{"compound": "ordered Ga0.5Al0.5P", "space_group": "P-4m2", "system": "+1% isotropic strain within the (001) plane", "method": "DFT (r2SCAN)", "lowest zone-centre optic mode frequency (negative when imaginary) [1/cm]": 138.3, "average lattice thermal conductivity at 300 K [W m⁻¹ K⁻¹]": 49.87, "κ_lat ⊥ c at 300 K [W m⁻¹ K⁻¹]": 54.56, "c-axis κ_lat at 300 K [W m⁻¹ K⁻¹]": 40.47, "isotopically pure lattice thermal conductivity κ_pure at 300 K, averaged over x, y and z [W m⁻¹ K⁻¹]": 51.39}
{"compound": "Zr6In2Al", "space_group": "P-62m", "method": "DFT (r2SCAN)", "Zr 4d partial density of states at the Fermi level per eV per Zr atom": 1.16, "In 5s partial density of states at the Fermi level per eV per In atom": 0.025, "In 5p partial density of states at the Fermi level per eV per In atom": 0.24, "Al 3p partial density of states at the Fermi level per eV per Al atom": 0.47}
{"compound": "CuSn(PO4)2", "space_group": "P21/m", "method": "hybrid DFT (HSE06)", "calculated band-gap energy [eV]": 4.32}
{"compound": "GeO", "space_group": "Pmn21", "method": "HSE06+SOC", "intrinsic S at 900 K [μV K⁻¹]": -54}
{"compound": "Li4Pt3Si", "space_group": "R32", "method": "DFT (r2SCAN)", "(ρλ)_max (worst transport axis) [×10⁻¹⁶ Ω m²]": 26.8}
{"compound": "FeSeF7", "space_group": "P21/c", "method": "r2SCAN+U+rVV10", "net spin moment [μB per atom]": 0.00}
{"compound": "CuMnSbS4", "space_group": "Imma", "method": "DFT (r2SCAN)", "averaged Cu self-IFC [N/m]": 62, "averaged Mn self-IFC [N/m]": 102, "averaged Sb self-IFC [N/m]": 147, "averaged S self-IFC [N/m]": 103}
{"compound": "AgNb3O8", "space_group": "Ibam", "method": "DFT (r2SCAN)", "stiffness coefficient c11 [GPa]": 252, "stiffness coefficient c12 [GPa]": 152, "stiffness coefficient c13 [GPa]": 111, "stiffness coefficient c22 [GPa]": 337, "stiffness coefficient c23 [GPa]": 202, "stiffness coefficient c33 [GPa]": 295}
{"compound": "ScHf2Ta4Nb8", "space_group": "I4/mmm", "method": "DFT (r2SCAN)", "remark": "the magnetic order is undecided", "net spin moment [μB per atom]": 0.08}
{"compound": "Ta2NiTe6", "space_group": "C2/m", "method": "r2SCAN+rVV10", "5p-projected electron count per Te site in the occupied bands": 4.2, "mean energy of the filled tellurium 5p states measured from the Fermi level [eV]": -3.10}
{"compound": "CrB4", "space_group": "Pnnm", "method": "DFT (r2SCAN)", "formation enthalpy [eV per atom]": -0.27}
{"compound": "Cd2Zn2TeSe3", "space_group": "C2", "method": "hybrid DFT (HSE06)", "calculated direct band gap [eV]": 1.78, "calculated SOC-corrected band gap [eV]": 1.61, "calculated minimum direct band gap with spin-orbit coupling [eV]": 1.61}
{"compound": "CuNiF5", "space_group": "Immm", "method": "r2SCAN+U", "net spin moment [μB per atom]": 0.00}
{"compound": "FrRbAu2", "space_group": "Amm2", "method": "DFT (r2SCAN)", "shortest Au–Au distance [Å]": 2.90, "closest Rb–Au contact distance [Å]": 3.50, "closest Fr–Au contact distance [Å]": 3.63}
{"compound": "Ti2SnO6", "space_group": "P-31m", "system": "gap: G0W0, wavelength: 800, thickness: 500", "method": "r2SCAN+rVV10 with independent particles and G0W0's gap, at 800 nm", "refractive index at 800 nm (for photon energies below the direct gap)": 2.29, "double refraction at 800 nm (if that is longer than the direct-gap wavelength)": 0.145}
{"compound": "Na2CeNpBr8", "space_group": "P-1", "method": "r2SCAN+U", "volume per atom [A^3/atom]": 34.9}
{"compound": "Ca3Y3ScSe8", "space_group": "R-3m", "method": "r2SCAN+rVV10", "real permittivity ε′ at 633 nm": 3.8, "imaginary part of the dielectric function at 633 nm": 0.67}
{"compound": "CaGeO3 wollastonite", "space_group": "P-1", "system": "Bi_Ge center (site 2 of 3), substitution level 1/6", "method": "OFR2", "remark": "doubtful: it includes the strain energy of another functional's geometry", "ΔE_sub [eV]": 3.53}
{"compound": "CsRbCu2ZrSe4", "space_group": "P2", "method": "r2SCAN+rVV10", "closest Cu–Se contact distance [Å]": 2.50, "closest Zr–Se contact distance [Å]": 2.53, "closest Cs–Se contact distance [Å]": 3.59, "closest Rb–Se contact distance [Å]": 3.60}
{"compound": "film of cobalt(0001) on carbon(111) (diamond type)", "method": "r2SCAN+rVV10", "remark": "this method failed its lab check", "separation work [J m⁻²]": 2.03, "work of adhesion (capped at twice the metal surface energy) [J m⁻²]": 2.03, "wetting angle [deg]": 102, "lab value": "Co on C (graphite): work of adhesion = 3.2 J/m² (1773 K, liquid metal, contact angle)"}
{"compound": "MgBeO2", "space_group": "Pna21", "system": "Li_Mg center", "method": "r2SCAN with HSE06 band edges", "remark": "further charges may be stable", "acceptor level (-/0) above Ev [eV]": 1.84, "acceptor level (-/0) below Ec [eV]": 4.71}
{"compound": "BaZn2As2", "space_group": "Fddd", "method": "r2SCAN+SOC", "valence-band spin-splitting energy [meV]": 0.00, "valence-band linear Rashba/Dresselhaus spin-splitting coefficient [eV Å]": 0.00, "conduction band spin-splitting energy [meV]": 0.00, "conduction-band spin-splitting constant α [eV Å]": 0.00}
{"compound": "tetragonal AlGaAs2(100) [zincblende (110)] grown on hexagonal indium nitride (11-20)", "method": "r2SCAN+rVV10 with HSE06 band edges", "valence band discontinuity ΔEv (positive if higher in the film) [eV]": 1.03, "conduction band discontinuity ΔEc (positive if higher in the film) [eV]": 2.10}
{"compound": "Pt9Al2Sn", "space_group": "P4/mmm", "method": "DFT (r2SCAN)", "D(EF) with spin-orbit interaction [per eV per atom]": 0.41}